DFT results

At the DFT-PBEsol level, Zn4Se3Te (space group Cm) shows a cell volume of 379.4 Å³, a number of formula units Z of 2 and a volume per atom of 23.71 Å³.
According to DFT-r2SCAN, CsCl-type MgPd (space group Pm-3m, #221) has a cell volume V of 31.37 Å³, a number of formula units Z of 1 and a volume per atom of 15.68 Å³.
At the DFT-HSE06 level, AgGa₂Sc₃ (space group P4/mmm, #123) shows a unit cell volume of 115.6 Å³, a number of atoms in the cell of 6 and a volume per atom of 19.27 Å³.
At the DFT-r2SCAN level, Bi₂Sr₄Te (space group I-42d, #122) shows a unit-cell volume of 1036 Å³, a number of atoms in the cell of 28 and a volume per atom of 36.99 Å³.
According to GFN1-xTB (tight binding), N₈PbSi₅ (space group Pm, #6) has a unit cell volume of 172.8 Å³ and a number of atoms in the cell of 14.
At the DFT-PBEsol level, AgF₆HfRb (space group P312, #149) shows a volume of the unit cell (9 atoms) of 180.0 Å³ and a volume per atom of 20.00 Å³.
According to DFT-PBEsol, AgCuHf₄ (space group P4/mmm, #123) has a cell volume (6 atoms) of 113.9 Å³ and a volume per atom of 18.99 Å³.
At the DFT (LDA) level, Cr₃Te (space group Fm-3m, #225) shows a unit cell volume of 205.2 Å³ and a number of atoms in the cell of 16.
According to DFT-PBE, vanadium aluminium carbide MAX phase (space group P6₃/mmc, #194) has a unit cell volume (8 atoms) of 96.68 Å³ and a volume per atom of 12.08 Å³.
At the HSE06+D3 level, CS2 (space group P42/mnm) shows a cell volume of 186.0 Å³ and a number of atoms in the cell of 6.
According to r2SCAN+D3(BJ), C₆H₉GaF₃NO (space group P2₁/c, #14) has a conventional cell volume (84 atoms) of 802.0 Å³ and a volume per atom of 9.548 Å³.
At the PET-OMAD-S (machine-learned potential) level, TiAl2 (space group Cmmm) shows a cell volume V of 186.6 Å³, a number of atoms in the cell of 12 and a volume per atom of 15.55 Å³.
According to DFT-r2SCAN, BeCo₂O₄Rb₂ (space group P4₂/nnm, #134) has a unit cell volume (Z = 2) of 268.7 Å³.
According to MACE-MPA-0 (machine-learned potential), CoGdNi₄ (space group Cmmm, #65) has a cell volume V of 165.8 Å³ and a number of formula units Z of 2.
According to SevenNet-0 (machine-learned potential), ordered NbPSe₀.₅S₀.₅ (space group C2, #5) has a unit-cell volume of 211.1 Å³, a number of atoms in the cell of 12 and a volume per atom of 17.59 Å³.
According to PBEsol+D3(BJ), potassium iodide (KI) (space group Fm-3m, #225) has a conventional cell volume of 319.5 Å³ and a number of atoms in the cell of 8.
At the DFT-PBE level, ordered Ga₀.₅Al₀.₅As₀.₅Sb₀.₅ (space group P3m1, #156) shows a unit cell volume (4 atoms) of 108.1 Å³ and a volume per atom of 27.02 Å³.
At the DFT-r2SCAN level, MgLa4Al (space group P4/mmm) shows a unit-cell volume of 190.7 Å³ and a number of formula units Z of 1.
According to r2SCAN+rVV10, BiO₆ScSn (space group P2/c, #13) has a cell volume (36 atoms) of 441.7 Å³.
According to DFT-r2SCAN, AsCl₅Fr₂ (space group I4mm, #107) has a conventional cell volume of 590.7 Å³ and a number of atoms in the cell of 16.
At the DFT-r2SCAN level, Rb2Ba(O2)2 (space group Fddd) shows a unit cell volume of 1327 Å³, a number of formula units Z of 8 and a volume per atom of 23.69 Å³.
According to MACE-MPA-0 (machine-learned potential), Al₃NbRhRu₃ (space group Amm2, #38) has a conventional cell volume of 228.6 Å³ and a number of atoms in the cell of 16.
At the MACE-MPA-0 (machine-learned potential) level, HgTa₅ (space group P4/mmm, #123) shows a cell volume V (Z = 1) of 111.9 Å³ and a volume per atom of 18.65 Å³.
At the r2SCANh level, BaSrSn2S4 (space group Pc) shows a cell volume V of 450.1 Å³ and a number of formula units Z of 2.
At the DFT-r2SCAN level, F₆HgNbRb (space group F-43m, #216) shows a unit cell volume (Z = 4) of 870.5 Å³ and a volume per atom of 24.18 Å³.
At the HISS level, La2Ni3PtGe4 (space group P-4m2) shows a conventional cell volume of 173.3 Å³ and a number of atoms in the cell of 10.
At the DFT-r2SCAN level, KNa2PO4 (space group P-421c) shows a unit-cell volume of 885.8 Å³ and a number of atoms in the cell of 64.
According to DFT-r2SCAN, F₆LiRbRu (space group P312, #149) has a volume of the unit cell of 147.1 Å³ and a number of formula units Z of 1.
At the MACE-MPA-0 (machine-learned potential) level, C₃HfTi₂ (space group I4/mmm, #139) shows a unit cell volume of 133.5 Å³ and a number of formula units Z of 2.
According to DFT-HSE06, Cl₄H₂Zn₃ (space group Fdd2, #43) has a volume of the unit cell of 1716 Å³ and a number of formula units Z of 8.
According to r2SCAN+rVV10, ordered AgGa₀.₅Al₀.₅Se₂ (space group I-4, #82) has a unit cell volume of 389.9 Å³, a number of atoms in the cell of 16 and a volume per atom of 24.37 Å³.
At the rev-vdW-DF2 level, ordered Sn₀.₅Si₀.₅SF (space group Pmn2₁, #31) shows a volume of the conventional unit cell of 245.8 Å³ and a number of atoms in the cell of 12.